First-principles data

## InPt in P63/mmc, (11-20) slab
RPBE results
ΔE_ads(CO) at the RPBE level: -0.99 eV